DFT results

Crystal	Space group	System	Method	Remark	Result
Pt3AuBi8	R-3	-	r²SCAN+rVV10	-	number of electrons in occupied 5d states per Pt atom 9.0; E_F-referenced center of mass of the occupied Pt 5d partial DOS -3.61 eV; number of electrons in occupied 5d states per Au atom 9.6; E_F-referenced center of mass of the occupied Au 5d partial DOS -5.16 eV; number of electrons in occupied 6s states per Bi atom 1.8; E_F-referenced center of mass of the occupied Bi 6s partial DOS -11.09 eV
Pb4GeTe5	I4	-	r²SCAN shifted to the HSE06 gap with spin–orbit coupling	-	long-wavelength refractive index 5.76; optical permittivity ε_opt 33.2; refractive index at 589 nm 5.18; static electronic birefringence 0.695; birefringence Δn at 589 nm 0.988; direct optical absorption onset E_onset at 1 μm⁻¹ 0.46 eV
Ba3La3AlGa2Si3	C2	cell parameters taken from Ca3La3AlGa2Si3	r2SCAN	-	mean nearest-neighbour (NN) spacing 2.824 angstrom; Ba-site bond length averaged over the 7 nearest neighbours 3.263 angstrom
Sc8GeP3Se4	R-3m	-	r2SCAN	-	N(E_F) 0.36 per eV per atom
HgGa2Se4	P-42m	-	r2SCAN	without LO-TO splitting	highest Γ-point phonon frequency 264 cm^-1
Ta2Ni8Cu2Zn5Al3	P4/mmm	-	r2SCAN	-	theoretical density 9.10 g/cm^3; energy relative to competing phases 24 meV/atom; cohesive energy (E_coh) 4.30 eV/atom; total DOS at the Fermi energy 0.50 per eV per atom
NiCoTe4	P2/m	-	r²SCAN+rVV10	-	E_exf per unit area 35.8 meV Å⁻²; E_exf 151 meV/atom; density of states D(E_F) of the free-standing layer 0.29 per eV per atom; work function of the layer 5.03 eV; out-of-plane distance between a layer's outermost nuclei 2.86 angstrom
Zr5RuCu4	P4/mmm	-	r2SCAN	-	electric field gradient V_zz at Ru -1.68 ×10²¹ V/m²; η of the EFG at Ru 0.00; absolute value of eQV_zz/h at the ruthenium nucleus 18.7 MHz; highest nuclear quadrupole resonance frequency of ruthenium 5.60 MHz